Computed values

## monoclinic Ga2Al2GeO8 (C2/m), T = 300 K
r2SCAN meta-GGA results
cubic forces at classical thermal displacements percent of harmonic: 13
four phonon percent of heat carrying phonons scattering: 5
tunnelling percent of conductivity: 3

## BaC4O4 (I4/mcm), at 600 K
r2SCAN meta-GGA results
cubic forces at classical thermal displacements percent of harmonic: 18

## orthorhombic CaLuO(BO3) (Pnma), T = 600 K
r2SCAN meta-GGA results
cubic forces at classical thermal displacements percent of harmonic: 19
four phonon percent of heat carrying phonons scattering: 18
tunnelling percent of conductivity: 30

## Hg2Mo2O7 (P-1), at 600 K
r2SCAN meta-GGA results
cubic forces at classical thermal displacements percent of harmonic: 21
four phonon percent of heat carrying phonons scattering: 29
tunnelling percent of conductivity: 39

## tetragonal Cr5Ge3 (I4/mcm), T = 300 K
r2SCAN meta-GGA results
cubic forces at classical thermal displacements percent of harmonic: 20
four phonon percent of heat carrying phonons scattering: 10
tunnelling percent of conductivity: 20

## rhombohedral AcHICl (R3m), T = 600 K
r2SCAN+rVV10 results
cubic forces at classical thermal displacements percent of harmonic: 28
four phonon percent of heat carrying phonons scattering: 15
tunnelling percent of conductivity: 3

## tetragonal Gd2O2Te (I4/mmm), T = 300 K
r2SCAN meta-GGA results
cubic forces at classical thermal displacements percent of harmonic: 15
four phonon percent of heat carrying phonons scattering: 9
tunnelling percent of conductivity: 3

## Mn2Si(P2O7)2 (C2/c), at 600 K
r2SCAN+U results
cubic forces at classical thermal displacements percent of harmonic: 19
four phonon percent of heat carrying phonons scattering: 32
tunnelling percent of conductivity: 57

## GeNb2O6 (R3m), at 300 K
r2SCAN meta-GGA results
cubic forces at classical thermal displacements percent of harmonic: 15
four phonon percent of heat carrying phonons scattering: 11
tunnelling percent of conductivity: 32

## monoclinic AlNbO4, T = 300 K
r2SCAN meta-GGA results
cubic forces at classical thermal displacements percent of harmonic: 13
four phonon percent of heat carrying phonons scattering: 7
tunnelling percent of conductivity: 3

## triple perovskite Ba3NiNb2O9, T = 600 K
r2SCAN+U results
cubic forces at classical thermal displacements percent of harmonic: 20
four phonon percent of heat carrying phonons scattering: 11
tunnelling percent of conductivity: 23

## orthorhombic Gd7LuO12 (I212121), T = 300 K
r2SCAN meta-GGA results
cubic forces at classical thermal displacements percent of harmonic: 15
four phonon percent of heat carrying phonons scattering: 3
tunnelling percent of conductivity: 7